Formula & Space group & Case & Theory & Result \\
\hline
ZrTiPd & P4/nmm, no. 129 & - & optPBE-vdW & heat of formation -0.5 eV atom⁻¹ \\
SrWO4(101) [I41/a] covered by InSe(0001) [R3m], coincidence cell 2 & - & - & r²SCAN+rVV10 with HSE06 band edges & barrier height for holes going from InSe to SrWO4 1.26 eV; barrier height for electrons going from SrWO4 to InSe -3.56 eV \\
sodium metaborate (NaBO2) & Cmc21, no. 36 & - & r2SCAN & calculated minimum vertical band gap 4.790 eV \\
Rb3Au2TlSb2 & Pm, no. 6 & - & r²SCAN+rVV10 & energy separation between the two highest valence bands 1.01 eV \\
La2Sn2O7 & Fd-3m & - & r2SCAN & largest ω_LO among the polar modes 649 cm^-1 \\
Cr2AlSi3 & P4mm, no. 99 & - & r2SCAN & density of states at the Fermi level 0.28 per eV per atom \\
Cu on AlN(10-10) & - & - & r2SCAN & interface energy E_int 2.40 J/m^2 \\
IrPt6Ag3 & P3m1 & - & MACE-MPA-0 (machine-learned potential) & C44 22.03 GPa; Hill-averaged Poisson ratio 0.385; v_L (polycrystal) 3.727 km/s; transverse acoustic velocity v_T in polycrystalline form 1.612 km/s; elastic Debye temperature θ_D 214.7 K \\
MoCo4Al5 & P4/mmm & -2% biaxial strain in the (100) plane & MACE-MPA-0 (machine-learned potential) & ΔE vs. the undeformed cell 7.439 meV/atom; average in-plane stress (tensile positive) -4.817 GPa \\
BaPt2 & Fd-3m & - & r2SCAN & free-carrier plasma frequency 3.4 eV; root-mean-square Fermi velocity 0.46 ×10⁶ m/s; N(E_F) for both spins 0.43 per eV per atom; electron-phonon interaction constant λ_el-ph 0.34; λ_tr 0.31; phonon energy ħω where cumulative λ_tr(ω) reaches λ_tr/2 10 meV \\
BaHfSi3O9 & P-6c2, no. 188 & neutral vacant Si site (Va(Si)), at the Si-rich extreme & r2SCAN & net moment change 0.0 μB \\
Pd8AgTe2 & Cm, no. 8 & - & r2SCAN & heat of formation -0.2 eV atom⁻¹ \\
AgCdBr4 & P2/m, no. 10 & - & r²SCAN+rVV10 & mean Bader charge on silver atoms 0.66 e; mean Bader charge on cadmium atoms 1.07 e; mean Bader charge on bromine atoms -0.43 e \\
Hf2IrAu & P4/mmm, no. 123 & - & r2SCAN & cell volume per atom 18 Å3/atom \\
RaAgAmTe3 & Cmcm, no. 63 & - & r²SCAN+rVV10 & calculated E_gap 0.0 eV \\
FeB4O7 & P21/m, no. 11 & T/K = 300 & r²SCAN+U & cubic force at classical thermal amplitudes (% of harmonic) 10; percentage contribution of four-phonon processes to the scattering of heat-carrying phonons 6; Wigner coherence term as a percentage of total κ_L 6 \\